B$_8$Ge$_2$H$_2$K$_4$O$_{19}$ in C2/c, No. 15
functional: r2SCAN
nearest-neighbour H–O distance: 0.97 angstrom
nearest-neighbour B–O distance: 1.36 angstrom
nearest-neighbour Ge–O distance: 1.73 angstrom
nearest-neighbour K–O distance: 2.66 angstrom

C$_6$HfNb$_5$ in C2/m, No. 12
functional: r2SCAN
nearest-neighbour Nb–C distance: 2.24 angstrom
nearest-neighbour Hf–C distance: 2.26 angstrom

Mg4GaGe3 in Pmm2
functional: r2SCAN
nearest-neighbour Ga–Ge distance: 2.54 angstrom
Ge–Ge nearest-neighbor distance: 2.58 angstrom
nearest-neighbour Mg–Ga distance: 2.71 angstrom
nearest-neighbour Mg–Ge distance: 2.71 angstrom

InSnSrZn$_2$ in I4mm, No. 107
functional: r2SCAN
nearest-neighbour Zn–In distance: 2.71 angstrom
nearest-neighbour Zn–Sn distance: 2.75 angstrom
nearest-neighbour Sr–Sn distance: 3.51 angstrom

AlScSn in Cmcm, No. 63
functional: r2SCAN
nearest-neighbour Al–Sn distance: 2.88 angstrom
nearest-neighbour Sc–Sn distance: 2.92 angstrom

Ca$_2$Ga$_4$Ir$_3$Rh in P$\bar{4}$m2, No. 115
functional: r2SCAN
nearest-neighbour Ir–Ga distance: 2.47 angstrom
nearest-neighbour Rh–Ga distance: 2.47 angstrom
nearest-neighbour Ca–Rh distance: 3.21 angstrom

Ca$_3$NiPd in P2$_1$/m, No. 11
functional: r2SCAN
Ni–Ni nearest-neighbor distance: 2.24 angstrom
nearest-neighbour Ca–Ni distance: 2.85 angstrom
nearest-neighbour Ca–Pd distance: 2.97 angstrom

NpSr$_2$Te$_4$ in Pbam, No. 55
functional: r2SCAN+rVV10
nearest-neighbour Np–Te distance: 3.00 angstrom
nearest-neighbour Sr–Te distance: 3.28 angstrom

NO$_5$Pu$_3$ in C2/c, No. 15
functional: r2SCAN
nearest-neighbour Pu–N distance: 2.22 angstrom
nearest-neighbour Pu–O distance: 2.29 angstrom

SmMnB4 in Pbam
functional: r2SCAN
B–B nearest-neighbor distance: 1.71 angstrom
nearest-neighbour Mn–B distance: 2.27 angstrom
nearest-neighbour Sm–B distance: 2.65 angstrom

Cr$_2$O$_8$SnTe in Cmmm, No. 65
functional: r2SCAN+U
nearest-neighbour Te–O distance: 1.92 angstrom
nearest-neighbour Cr–O distance: 1.96 angstrom
nearest-neighbour Sn–O distance: 2.00 angstrom

AgBeCsF$_4$ in P2$_1$/m, No. 11
functional: r2SCAN
nearest-neighbour Be–F distance: 1.55 angstrom
nearest-neighbour Ag–F distance: 2.36 angstrom
nearest-neighbour Cs–F distance: 2.94 angstrom

SeSnTe$_2$Y$_4$ in P2/m, No. 10
functional: r2SCAN+rVV10
nearest-neighbour Y–Se distance: 2.94 angstrom
nearest-neighbour Y–Sn distance: 2.97 angstrom
nearest-neighbour Y–Te distance: 3.10 angstrom

Ag$_2$Br$_4$Co in I$\bar{4}$2m, No. 121
functional: r2SCAN+U+rVV10
nearest-neighbour Co–Br distance: 2.43 angstrom
nearest-neighbour Ag–Br distance: 2.75 angstrom

Bi$_2$Sr$_6$Zn in P$\bar{6}$2m, No. 189
functional: r2SCAN+rVV10
nearest-neighbour Sr–Zn distance: 3.36 angstrom
nearest-neighbour Sr–Bi distance: 3.39 angstrom

BaPd2In in P63/mmc
functional: r2SCAN
nearest-neighbour Pd–In distance: 2.73 angstrom
nearest-neighbour Ba–Pd distance: 3.22 angstrom

Al$_6$Ga$_{12}$Zn in R$\bar{3}$, No. 148
functional: r2SCAN
nearest-neighbour Zn–Ga distance: 2.60 angstrom
nearest-neighbour Ga–Al distance: 2.63 angstrom

Al$_9$Pt$_3$Y$_2$ in C2/c, No. 15
functional: r2SCAN
nearest-neighbour Pt–Al distance: 2.55 angstrom
nearest-neighbour Y–Al distance: 3.02 angstrom

CuLuO$_2$ in R$\bar{3}$m, No. 166
functional: r2SCAN
nearest-neighbour Cu–O distance: 1.82 angstrom
nearest-neighbour Lu–O distance: 2.23 angstrom

Ga$_2$Ni$_3$V in P4/mmm, No. 123
functional: r2SCAN
nearest-neighbour Ni–Ga distance: 2.47 angstrom
nearest-neighbour V–Ni distance: 2.55 angstrom

ClO$_2$Pu$_2$ in P$\bar{3}$m1, No. 164
functional: r2SCAN
nearest-neighbour Pu–O distance: 2.32 angstrom
nearest-neighbour Pu–Cl distance: 3.14 angstrom

Co$_2$GaNNi in P4/mmm, No. 123
functional: r2SCAN
nearest-neighbour Co–N distance: 1.86 angstrom
nearest-neighbour Ni–N distance: 1.89 angstrom
nearest-neighbour Ni–Ga distance: 2.62 angstrom

Ra$_2$CmOsO$_6$ in Fm$\bar{3}$m, No. 225
functional: r2SCAN
nearest-neighbour Os–O distance: 1.98 angstrom
minimum Cm–O interatomic distance: 2.30 angstrom
nearest-neighbour Ra–O distance: 3.03 angstrom

Rb$_2$S$_4$SrZn$_2$ in C2/m, No. 12
functional: r2SCAN+rVV10
nearest-neighbour Zn–S distance: 2.27 angstrom
nearest-neighbour Sr–S distance: 2.91 angstrom
nearest-neighbour Rb–S distance: 3.35 angstrom

BaO$_8$P$_2$V in C2/m, No. 12
functional: r2SCAN+U
nearest-neighbour P–O distance: 1.51 angstrom
nearest-neighbour V–O distance: 1.83 angstrom
nearest-neighbour Ba–O distance: 2.78 angstrom

CeErN$_4$Pm$_2$ in P2/m, No. 10
functional: r2SCAN
nearest-neighbour Ce–N distance: 2.44 angstrom
nearest-neighbour Er–N distance: 2.44 angstrom
nearest-neighbour Pm–N distance: 2.55 angstrom

C$_2$HCuN$_4$O$_2$ in P2$_1$2$_1$2$_1$, No. 19
functional: r2SCAN+rVV10
nearest-neighbour C–H distance: 1.08 angstrom
nearest-neighbour O–N distance: 1.23 angstrom
nearest-neighbour C–N distance: 1.33 angstrom
nearest-neighbour Cu–N distance: 1.89 angstrom

Ga$_2$MgPt$_2$Sc in P$\bar{3}$m1, No. 164
functional: r2SCAN
nearest-neighbour Pt–Ga distance: 2.52 angstrom
nearest-neighbour Mg–Ga distance: 2.90 angstrom
nearest-neighbour Sc–Pt distance: 2.95 angstrom

PtGaAl4 in I41/amd
functional: r2SCAN
nearest-neighbour Pt–Al distance: 2.54 angstrom
nearest-neighbour Ga–Al distance: 2.62 angstrom

La6AlSe5 in C2/m
functional: r2SCAN+rVV10
nearest-neighbour La–Al distance: 3.06 angstrom
nearest-neighbour La–Se distance: 3.07 angstrom

C$_{16}$H$_{24}$Mn$_3$N$_{22}$O$_{10}$ in P$\bar{1}$, No. 2
functional: r2SCAN+rVV10
nearest-neighbour Mn–O distance: 2.12 angstrom
nearest-neighbour Mn–N distance: 2.14 angstrom

Ga$_4$Ti$_5$Zn in P4/mmm, No. 123
functional: r2SCAN
nearest-neighbour Ti–Zn distance: 2.78 angstrom
Ga–Ga nearest-neighbor distance: 2.80 angstrom
nearest-neighbour Ti–Ga distance: 2.80 angstrom